First-principles data

HSE06+D3 predicts that PtGeS₃ [Pmma, orthorhombic] has a calculated lowest direct bandgap of 1.96 eV and a crystallographic density Dx of 5.94 g cm⁻³.
DFT-r2SCAN gives a two-dimensional crystal of Al₃BP₄ an ionization potential of 5.49 eV.
r2SCAN+rVV10 gives K₂LiCoF₆ [Fm-3m, cubic] a crystallographic density Dx of 3.65 g cm⁻³, an energy above the lowest-energy combination of other phases of -38 meV/atom and a cohesive energy per atom of 4.24 eV/atom.
DFT-r2SCAN gives Mn₂Th₄As₃N₄ [I4/mmm, tetragonal] a crystallographic density Dx of 8.49 g cm⁻³, an energy above the lowest-energy combination of other phases of 2 meV/atom, a cohesive energy per atom of 6.00 eV/atom and a density of states at the Fermi energy of 0.20 per eV per atom.
DFT-PBE gives Sc3Mg [Pm-3m] a crystallographic density Dx of 2.74 g cm⁻³, an energy above the lowest-energy combination of other phases of 62 meV/atom, a cohesive energy per atom of 3.43 eV/atom and a density of states at the Fermi energy of 1.63 per eV per atom.
DFT-r2SCAN predicts that OsAsSe [P2₁/c, monoclinic] has an E_f of -0.30 eV/atom.
r2SCAN+rVV10 gives Y₂GeCl₂ [R-3m, rhombohedral] an E_f of -1.96 eV/atom.
DFT-r2SCAN predicts that YNbCo₂Ge₂Si₂ [Immm, orthorhombic] (wavelength: 633, thickness: 10) has a lowest of the three principal plasma energies of 2.37 eV, a reflectance (633 nm) of 48 %, a localized surface plasmon resonance quality factor −ε1/ε2 at 633 nm of 0.00, a lightness L* of 74, an a* (redness/greenness) of 1 and a CIELAB yellow-blue coordinate b* of 1.